ordered Sb2Se1.5Te1.5 [C2/m] was studied in MACE-MPA-0+D3(BJ) (machine-learned potential), where its conventional cell volume equals 586.1 Å³, its number of atoms in the cell equals 20 and its volume per atom equals 29.30 Å³. Within r2SCAN, KHf2N3 [P-3m1] is found to have a conventional cell volume (Z = 1) of 83.16 Å³. Within r2SCAN, BaH2TeO2F4 [Pmn21] is found to have a conventional cell volume (20 atoms) of 273.0 Å³. Within r2SCAN, TmPdZn [Pnma] is found to have a conventional cell volume of 224.0 Å³ and a number of atoms in the cell of 12. Within PBEsol, Cu2InScO4 [P-31m] is found to have a conventional cell volume (Z = 3) of 320.3 Å³. Within PBE, K6CdCl8 [Fm-3m] is found to have a conventional cell volume (Z = 4) of 1995 Å³. Within r2SCAN, GaV12O30 [Pmm2] is found to have a conventional cell volume of 551.3 Å³ and a number of formula units Z of 1. Cs2Na2LiBr5 [C2/m] was studied in HSE06, where its conventional cell volume equals 687.9 Å³, its number of atoms in the cell equals 20 and its volume per atom equals 34.39 Å³. Within AM05, TaNb2CN2 [Amm2] is found to have a conventional cell volume (12 atoms) of 130.8 Å³ and a volume per atom of 10.90 Å³. hcp lithium [P63/mmc] was studied in MEAM (force field), where its conventional cell volume (2 atoms) equals 42.52 Å³. Within optPBE-vdW, CoAlSb [F-43m] is found to have a conventional cell volume of 207.0 Å³, a number of atoms in the cell of 12 and a volume per atom of 17.25 Å³. Ti3Nb2Cr2 [C2/m] was studied in MACE-MPA-0 (machine-learned potential), where its conventional cell volume (Z = 2) equals 221.2 Å³. C15 HfW2 [Fd-3m] was studied in r2SCAN, where its conventional cell volume equals 436.8 Å³, its number of formula units Z equals 8 and its volume per atom equals 18.20 Å³. Within PET-OMat-S (machine-learned potential), polar orthorhombic zirconia is found to have a conventional cell volume (Z = 4) of 139.2 Å³. WTa2Al8 [C2/m] was studied in PBEsol, where its conventional cell volume (Z = 2) equals 339.5 Å³ and its volume per atom equals 15.43 Å³. Bi4SnSe7 [P-3m1] was studied in r2SCAN+rVV10, where its conventional cell volume equals 344.4 Å³, its number of atoms in the cell equals 12 and its volume per atom equals 28.70 Å³. Within r2SCAN, TiZnAl [Cmmm] is found to have a conventional cell volume of 183.2 Å³ and a number of atoms in the cell of 12. C6H8As2 [P21/c] was studied in r2SCAN+D3(BJ), where its conventional cell volume (32 atoms) equals 339.5 Å³. Within PBEsol, Cs4Hg2AsSb [Amm2] is found to have a conventional cell volume of 699.5 Å³ and a number of atoms in the cell of 16. Ga2AlP3 [Imm2] was studied in PBEsol, where its conventional cell volume (Z = 2) equals 242.6 Å³. Within PBE+U, MnHf3O4F6 [Fm-3m] is found to have a conventional cell volume (Z = 8) of 1249 Å³. Within r2SCAN, Y4RhZn2Al [R-3m] is found to have a conventional cell volume (hexagonal axes, Z = 3) of 529.4 Å³ and a volume per atom of 22.06 Å³. Within HSE06, CsAsH [C2/m] is found to have a conventional cell volume (12 atoms) of 365.4 Å³ and a volume per atom of 30.45 Å³. dicobalt silicide (Co2Si) [P-62m] was studied in HISS, where its conventional cell volume equals 101.2 Å³ and its number of atoms in the cell equals 9. Within r2SCAN+rVV10, Ag4Sn2Te5 [R-3m] is found to have a conventional cell volume (hexagonal axes) of 960.3 Å³ and a number of formula units Z of 3. Within r2SCAN+U, Fe5Ge3O12 [Fdd2] is found to have a conventional cell volume of 1790 Å³ and a number of formula units Z of 8. Tl3Ta3O10 [I41/amd] was studied in r2SCAN, where its conventional cell volume equals 1791 Å³ and its number of formula units Z equals 8. In2Al2NSb3 [Pmm2] was studied in LDA, where its conventional cell volume (8 atoms) equals 199.3 Å³. CrFe11Si4 [R-3m] was studied in r2SCAN, where its conventional cell volume (hexagonal axes) equals 532.8 Å³, its number of formula units Z equals 3 and its volume per atom equals 11.10 Å³. ilmenite-type sodium bismuthate was studied in r2SCAN, where its conventional cell volume (hexagonal axes, 30 atoms) equals 429.6 Å³. AgAuCu4 [C2/m] was studied in PBEsol, where its conventional cell volume equals 321.0 Å³, its number of formula units Z equals 4 and its volume per atom equals 13.38 Å³. Within PBEsol, zinc-blende GaSb [F-43m] is found to have a conventional cell volume (8 atoms) of 228.5 Å³.